DFT results

When TaSe$_4$ in #124 is calculated with PET-MAD-S 1.6 (machine-learned potential), the volume of the conventional unit cell (10 atoms) is 229.6 Å³ and the volume per atom is 22.96 Å³.

We ran PBEsol on Ir4AgGa3 in P4/mmm and found that its volume of the unit cell is 113.3 Å³ and its number of atoms in the cell is 8.